{"formula": "ScInCu2O4", "sg": "P-3m1", "xc": "PBE+U+D3(BJ)", "unit cell volume (Z = 1) [Å³]": 107.3}
{"formula": "ReNa4N3", "sg": "Cc", "xc": "r2SCAN", "cell volume V [Å³]": 522.6, "number of formula units Z": 4, "volume per atom [Å³]": 16.33}
{"formula": "CuFe2(AsO4)2(OH)2", "sg": "P-1", "xc": "r2SCAN+U", "conventional cell volume [Å³]": 186.5, "number of atoms in the cell": 17}
{"formula": "Ni6Si2Ge", "sg": "P-6", "xc": "PET-OMat-S (machine-learned potential)", "unit cell volume (9 atoms) [Å³]": 102.2}
{"formula": "Ni8MoV", "sg": "P4/m", "xc": "r2SCAN+rVV10", "volume of the conventional unit cell (Z = 1) [Å³]": 109.5}
{"formula": "FePdAs2Se2", "sg": "P21", "xc": "PET-OMAD-S (machine-learned potential)", "cell volume V [Å³]": 200.3, "number of atoms in the cell": 12}
{"formula": "Ni22Ge7S4", "sg": "Amm2", "xc": "r2SCAN+rVV10", "volume of the unit cell [Å³]": 846.1, "number of formula units Z": 2}
{"formula": "Cu3Au-type Cu3Pt", "xc": "PBEsol", "unit cell volume (4 atoms) [Å³]": 49.37, "volume per atom [Å³]": 12.34}
{"formula": "Pt4W", "sg": "I4/m", "xc": "MACE-MPA-0 (machine-learned potential)", "volume of the conventional unit cell [Å³]": 155.2, "number of formula units Z": 2}
{"formula": "LaK6Sb3", "sg": "C2/m", "xc": "r2SCAN", "unit cell volume (Z = 4) [Å³]": 1687}
{"formula": "Sn4AgAu", "sg": "Imma", "xc": "PET-OMat-S (machine-learned potential)", "remark": "doubtful: it relaxed to a cell whose proportions differ from the given one's by over 8%", "cell volume [Å³]": 1253, "number of formula units Z": 8}
{"formula": "Al3InSc12", "sg": "P4/mmm", "xc": "r2SCAN", "volume of the conventional unit cell [Å³]": 355.5, "number of atoms in the cell": 16}
{"formula": "BaZnInGa2", "sg": "Imm2", "xc": "PBEsol", "volume of the conventional unit cell [Å³]": 230.2, "number of atoms in the cell": 10}
{"formula": "Sb2SiS2F6", "sg": "C2", "xc": "r2SCAN+rVV10", "volume of the unit cell (Z = 2) [Å³]": 405.5}
{"formula": "RbMg8Se8Br", "sg": "Pmc21", "xc": "r2SCAN", "unit-cell volume (36 atoms) [Å³]": 995.0}
{"formula": "TiSi3C4", "sg": "P3m1", "xc": "LDA", "cell volume V [Å³]": 86.92, "number of formula units Z": 1}
{"formula": "AlGaHgTe4", "sg": "I-4", "xc": "r2SCAN+rVV10", "conventional cell volume (Z = 2) [Å³]": 448.6}
{"formula": "Al6N5As", "sg": "Cm", "xc": "PET-OMat-S (machine-learned potential)", "conventional cell volume (24 atoms) [Å³]": 293.5}
{"formula": "full-Heusler TiFe2Ge", "xc": "PET-OMat-S+D3(BJ) (machine-learned potential)", "unit cell volume (16 atoms) [Å³]": 187.0, "volume per atom [Å³]": 11.69}
{"formula": "SbGa2AlP4", "sg": "P-4m2", "xc": "PBEsol+D3(BJ)", "unit cell volume (8 atoms) [Å³]": 176.0}
{"formula": "AlPdRh2", "sg": "I4/mmm", "xc": "LDA", "cell volume V [Å³]": 108.3, "number of atoms in the cell": 8}
{"formula": "InAl2Bi3", "sg": "P3m1", "xc": "BLYP+D3", "volume of the conventional unit cell (6 atoms) [Å³]": 216.0, "volume per atom [Å³]": 36.00}
{"formula": "Ru2SrAs2", "sg": "I4/mmm", "xc": "LDA", "unit cell volume (10 atoms) [Å³]": 186.7}
{"formula": "PdCdTl2F6", "sg": "Fm-3m", "xc": "r2SCAN", "volume of the unit cell (40 atoms) [Å³]": 664.0}